{"compound": "CuHgInTe3", "space_group": "Cm", "method": "DFT-r2SCAN", "unit cell volume [Å³]": 383.5, "number of atoms in the cell": 12}
{"compound": "Hf5O6Zr", "space_group": "P-6", "method": "r²SCAN+SOC", "unit cell volume [Å³]": 150.1, "number of atoms in the cell": 12, "volume per atom [Å³]": 12.51}